DFT results

## rhombohedral Th2N2ClF (R3m)
HSE06 hybrid DFT results
magnetic moment: 0.00 μB/formula unit

## cubic RuCu2Ag (F-43m)
LDA+SOC results
remark: another spin order may be lower
magnetic moment: 1.17 μB/formula unit

## ullmannite-type BiIrTe
r2SCAN+D4 results
magnetic moment: 0.00 μB/formula unit

## trigonal Ta2Au2C (P-3m1)
r2SCAN meta-GGA results
magnetic moment: 0.00 μB/formula unit

## orthorhombic Er2Ir2In (Immm)
r2SCAN meta-GGA results
remark: 4f moments left out
magnetic moment: 0.00 μB/formula unit

## monoclinic Zr2OSe3 (P2_1/m)
r2SCAN+rVV10 results
magnetic moment: 0.00 μB/formula unit

## CrCo2B4 (Immm)
r2SCAN meta-GGA results
magnetic moment: 0.00 μB/formula unit

## orthorhombic RbRuBrF5 (Amm2)
r2SCAN+rVV10 results
magnetic moment: 0.00 μB/formula unit

## Pt4NiCd (P4/mmm)
DFT (PBEsol) results
remark: doubtful; another spin order may be lower
magnetic moment: 1.47 μB/formula unit

## inverse spinel Mg2SnO4 (Imma)
r2SCAN meta-GGA results
magnetic moment: 0.00 μB/formula unit

## orthorhombic Ti2AlB2 (Cmmm)
r2SCAN meta-GGA results
magnetic moment: 0.00 μB/formula unit

## cubic Ca2AuIn (Fm-3m)
r2SCAN meta-GGA results
magnetic moment: 0.00 μB/formula unit

## tetragonal Fe2PdS4 (I4/m)
r2SCAN+rVV10 results
magnetic moment: 0.00 μB/formula unit

## tetragonal LiInSnSe4 (I-4)
r2SCAN+rVV10 results
magnetic moment: 0.00 μB/formula unit

## hexagonal LaIr3Ge2 (P6/mmm)
r2SCAN meta-GGA results
magnetic moment: 0.00 μB/formula unit

## cubic Ba2InOsO6 (Fm-3m)
r2SCAN meta-GGA results
magnetic moment: 0.00 μB/formula unit